At the r2SCAN level, Cs3InF4 (R3m) shows a volume of 26.5 Å³/atom.

At the r²SCAN+rVV10 level, SnSb (#107) shows an electrons per atom (filled shells, Sb 5p) of 3.3 and a band centre from the Fermi level (filled shells, Sb 5p) of -2.94 eV.

At the r²SCAN+rVV10 level, NpNa2K2S4 (#12) shows an electron density of states mass of 11 m_e, an effective density of conduction states at 300 K of 9.7e+20 per cm³, a distance to the next conduction band of its spin of 0.00 eV, a hole mass of 5.7 m_e, a hole density of states mass of 6.4 m_e and an effective density of valence states at 300 K of 4e+20 per cm³.

At the the Bethe-Salpeter equation (on r²SCAN's bands) level, thortveitite (Sc2Si2O7) (C2/m) shows a binding energy of the lowest singlet exciton by the Bethe-Salpeter equation of 1.361 eV, a height of the lowest singlet exciton above the lowest triplet of 50.0 meV and a separation of the lowest singlet from the first that isn't dark of 0.000 meV.

At the HSE06 level, Ba_Ca in WCaBa2O6 (#87) shows a transition level above valence band (+2/0) of 1.19 eV and a transition level below conduction band (+2/0) of 3.14 eV.

According to r²SCAN with HSE06 band edges, V_O in AlZnON (#26) (host decomposition products as atomic reservoirs) (remark: further charges may be stable) has a formation energy with Fermi level at valence band top (charge +2) of -0.42 eV, a formation energy with Fermi level at valence band top (charge +1) of 1.02 eV and a formation energy with Fermi level at valence band top (charge 0) of 2.46 eV.

At the r²SCAN + SOC level, CoPd3Cu (C2/m) shows a magnetic anisotropy constant of 0.43 MJ/m³, a magnetic anisotropy energy of 0.18 meV per magnetic atom, a magnetic hardness parameter of 1.49, a bound on the energy product of 48 kJ/m³ and a spin magnetisation of 0.49 T.

At the r²SCAN+rVV10 level, C21H16OS (#2) shows an energy above hull of 174 meV/atom, a cohesive energy of 5.28 eV/atom and a density of 1.37 g/cm³.